{"compound": "orthorhombic Ru₂RhAgAl₆", "space_group": "Amm2", "method": "r²SCAN+rVV10", "cell volume [Å³]": 280.3, "number of formula units Z": 2}
{"compound": "orthorhombic Zr₅CTe₃", "space_group": "Pnma", "method": "GGA-PBEsol", "cell volume [Å³]": 940.0, "number of atoms in the cell": 36}
{"compound": "C2H2N6O4", "space_group": "P21/c", "method": "HSE06+D3(BJ)", "cell volume [Å³]": 634.3, "number of formula units Z": 4}
{"compound": "orthorhombic FeCoNi₂B₂", "space_group": "Fmm2", "method": "GGA-PBE", "cell volume (Z = 4) [Å³]": 213.4}
{"compound": "rhombohedral Cs₂GaSnBr₆", "space_group": "R3m", "method": "r²SCAN+rVV10", "cell volume (hexagonal axes) [Å³]": 2125, "number of formula units Z": 6, "volume per atom [Å³]": 35.42}
{"compound": "karrooite (magnesium dititanate)", "method": "PET-OMAD-S (machine-learned potential)", "cell volume (32 atoms) [Å³]": 361.5}
{"compound": "orthorhombic W₂PtPd₃", "space_group": "Pmm2", "method": "HSE12s", "cell volume (Z = 1) [Å³]": 88.10, "volume per atom [Å³]": 14.68}
{"compound": "orthorhombic LiCu₂PSe₄", "space_group": "Pmn2₁", "method": "r²SCAN+rVV10", "cell volume [Å³]": 334.9, "number of atoms in the cell": 16}
{"compound": "orthorhombic LiCuAg₂Cl₄", "space_group": "Fmm2", "method": "PET-OMat-S+D3(BJ) (machine-learned potential)", "cell volume (32 atoms) [Å³]": 713.0, "volume per atom [Å³]": 22.28}
{"compound": "WSeTe", "space_group": "P-6m2", "method": "rev-vdW-DF2", "cell volume (6 atoms) [Å³]": 137.5}
{"compound": "rhombohedral Rh₃Al₄", "space_group": "R3̄m", "method": "r²SCAN", "cell volume (hexagonal axes) [Å³]": 306.8, "number of formula units Z": 3}
{"compound": "K3SmGa3B12S12I", "space_group": "P6322", "method": "optB88-vdW", "cell volume [Å³]": 1341, "number of atoms in the cell": 64}
{"compound": "MgNiH3", "space_group": "Pm-3m", "method": "MACE-MPA-0 (machine-learned potential)", "cell volume [Å³]": 37.14, "number of atoms in the cell": 5}
{"compound": "hexagonal MgCu₂", "space_group": "P6/mmm", "method": "SevenNet-l3i5 (machine-learned potential)", "cell volume (3 atoms) [Å³]": 43.20}
{"compound": "orthorhombic Sr₄Ir₂Pt₂C₃N", "space_group": "Fmmm", "method": "GGA-PBEsol", "cell volume (48 atoms) [Å³]": 914.4, "volume per atom [Å³]": 19.05}
{"compound": "YScN2", "space_group": "P4/mmm", "method": "vdW-DF2", "cell volume (Z = 1) [Å³]": 55.83, "volume per atom [Å³]": 13.96}